Calculated properties

PET-MAD-S 1.6 (machine-learned potential) run on MgZn2SSe2 (P3m1) finished: conventional cell volume (Z = 1) = 136.4 Å³, volume per atom = 22.74 Å³
HSE06 run on monoclinic AuAgN₂O₆ (P2) finished: conventional cell volume = 148.2 Å³, number of formula units Z = 1
PET-OMat-S (machine-learned potential) run on RuNi2Cu2Al5 (P4mm) finished: conventional cell volume (10 atoms) = 128.5 Å³
r²SCAN run on orthorhombic SnCo₂Zr₂ (Cmmm) finished: conventional cell volume = 176.9 Å³, number of formula units Z = 2
HISS run on V6RhSi (Pm-3) finished: conventional cell volume (Z = 1) = 102.0 Å³, volume per atom = 12.76 Å³
SevenNet-l3i5 (machine-learned potential) run on Pb3In4O9 (R32) finished: conventional cell volume (hexagonal axes) = 734.9 Å³, number of formula units Z = 3
MACE-MPA-0 (machine-learned potential) run on orthorhombic In₃Zn₃Ag₃Ti₂Zr (Cmm2) finished: conventional cell volume (Z = 2) = 437.6 Å³, volume per atom = 18.23 Å³
EAM (force field) run on orthorhombic WTa₅ (Cmmm) finished: conventional cell volume = 210.9 Å³, number of formula units Z = 2
PET-OMAD-S (machine-learned potential) run on hexagonal LuSeH (P6̄m2) finished: conventional cell volume = 45.07 Å³, number of formula units Z = 1
r2SCAN+rVV10 run on hexagonal Al₅La (P6/mmm) finished: conventional cell volume = 119.2 Å³, number of atoms in the cell = 6, volume per atom = 19.86 Å³
PBEsol run on monoclinic Mo₂W₂Ta (C2/m) finished: conventional cell volume = 159.0 Å³, number of atoms in the cell = 10
SCAN run on Th3P4-type La₃Te₄ finished: conventional cell volume = 910.3 Å³, number of atoms in the cell = 28, volume per atom = 32.51 Å³
PET-OMAD-S (machine-learned potential) run on tetragonal Sn₂CuAgNi₄ (P4/mmm) finished: conventional cell volume (8 atoms) = 107.5 Å³
PBE run on eskolaite (Cr₂O₃) finished: conventional cell volume (hexagonal axes, Z = 6) = 291.6 Å³
r2SCAN+rVV10 run on monoclinic Ni₅As₄ (P2₁/m) finished: conventional cell volume = 238.7 Å³, number of formula units Z = 2
r2SCAN+U run on orthorhombic MnRbF₅ (Immm) finished: conventional cell volume = 213.4 Å³, number of atoms in the cell = 14
rev-vdW-DF2 run on FeCl2 (C2/m) (remark: not the ground state) finished: conventional cell volume = 123.9 Å³, number of formula units Z = 2
MACE-MPA-0 (machine-learned potential) run on HfNbZr2Ti4As4 (Amm2) finished: conventional cell volume = 409.7 Å³, number of formula units Z = 2
PBEsol run on tetragonal CuHfGe₂ (P4/nmm) finished: conventional cell volume = 127.1 Å³, number of atoms in the cell = 8, volume per atom = 15.88 Å³
HSE06+D3 run on Sb2OSSe (C2/m) finished: conventional cell volume (Z = 4) = 455.8 Å³
r²SCAN run on orthorhombic Na₂AgAsS₄ (Pmn2₁) finished: conventional cell volume = 397.0 Å³, number of atoms in the cell = 16
r²SCAN run on trigonal Sc₆NaN₂ (P3̄m1) finished: conventional cell volume (Z = 1) = 176.8 Å³, volume per atom = 19.65 Å³
optB88-vdW run on ZrTe2 (R-3m) finished: conventional cell volume (hexagonal axes) = 293.9 Å³, number of atoms in the cell = 9
HSE06 run on monoclinic SnCdAu₂SeTe₃ (Cm) finished: conventional cell volume (16 atoms) = 508.8 Å³
LDA run on Y4Sc3 (I4/mmm) finished: conventional cell volume = 367.9 Å³, number of formula units Z = 2
r2SCAN+rVV10 run on monoclinic SrGeBr₄ (P2/m) finished: conventional cell volume (6 atoms) = 196.6 Å³
PBEsol run on MgLuPt2Al2 (P-3m1) finished: conventional cell volume (Z = 1) = 103.5 Å³
r2SCAN+rVV10 run on orthorhombic GeOsS (Pmn2₁) finished: conventional cell volume (Z = 6) = 286.4 Å³, volume per atom = 15.91 Å³
PBEsol run on monoclinic Sn₂Zn₂AsSb₃ (C2) finished: conventional cell volume (16 atoms) = 470.7 Å³
r2SCAN+rVV10 run on monoclinic Y₂MoO₇ (P2₁) finished: conventional cell volume (20 atoms) = 253.8 Å³
PBEsol run on CrRu3 (Pmmn) finished: conventional cell volume = 102.9 Å³, number of atoms in the cell = 8
PET-OMat-S (machine-learned potential) run on cubic GaNi₂Ru (Fm3̄m) finished: conventional cell volume (Z = 4) = 199.5 Å³